Computed values

Crystal	Symmetry	Functional	Remark	Result
PbMo6Se6S2	P-1	r2SCAN	-	magnetic moment per formula unit 0.00 μB
Co1 Mn3 Si4 Y2	P-4m2	r2SCAN	another spin order may be lower	net magnetic moment per f.u. 7.06 μB
Bi2 Hg1 Sn1	P4/mmm	r2SCAN+rVV10	-	net moment 0.00 μB/formula unit
Co1 Ga4 V5	P4/m	r2SCAN	-	total spin moment per formula unit 0.00 μB
Ag6 Ge3 P12 Si4 Sn3	Cm	r2SCAN+rVV10	-	net magnetic moment per f.u. 0.00 μB
Co2 Fe8 Ga1	C2/m	r2SCAN	-	magnetic moment 24.93 μB/formula unit
Ag1 Co3 La3	P63/m	r2SCAN	-	net magnetic moment 0.00 μB/formula unit
Hg2 Se1 Te3 Zn2	C2	r2SCAN+rVV10	-	net moment per formula unit 0.00 μB
RuCd2H6	R-3	r2SCAN+rVV10	-	magnetic moment 0.00 μB/formula unit
Ti3MoRh	Cmcm	r2SCAN	the magnetic order is undecided	net moment 0.00 μB/formula unit
As1 Cr1 O4 Rb1	P-1	r2SCAN	another spin order may be lower	magnetic moment 4.00 μB/formula unit
Hf1 N5 Ti4	P63/mmc	r2SCAN	-	net magnetic moment 0.00 μB/formula unit
trirutile Cr2WO6	-	r2SCAN	-	total spin moment 0.00 μB per formula unit
Br8 Ge2 Na1 Pu1	P-1	r2SCAN+U	-	total spin moment 5.00 μB per formula unit
Ac4 Pd7 Rh6	Im-3m	r2SCAN	-	magnetic moment per formula unit 0.00 μB
Np1 Pu2 Rb3 S6	C2/m	r2SCAN+rVV10	-	magnetic moment 14.00 μB/formula unit